DFT results

- triclinic Al11O15N (space group P1, no. 1): r²SCAN conduction-band Fröhlich electron–phonon coupling constant 1.56, electron polaron binding energy Ep 162 meV, polaron mass for electrons 0.53 m₀, average LO phonon energy 102 meV
- cubic Pr2Zr2O7 (space group Fd-3m, no. 227): r²SCAN conduction-band Fröhlich electron–phonon coupling constant 2.52, electron polaron binding energy Ep 182 meV, polaron mass for electrons 1.4 m₀, average LO phonon energy 70 meV
- Pb2MgWO6 (space group Pnma): r²SCAN conduction-band Fröhlich electron–phonon coupling constant 4.12, electron polaron binding energy Ep 223 meV, Fröhlich electron-phonon coupling parameter for holes 2.38, binding energy of the hole polaron 125 meV, m* (hole polaron) 1.1 m₀, average LO phonon energy 51 meV
- BaO (space group P63/mmc): r2SCAN+rVV10 and r2SCAN conduction-band Fröhlich electron–phonon coupling constant 2.49, electron polaron binding energy Ep 123 meV, polaron mass for electrons 0.68 m₀, average LO phonon energy 48 meV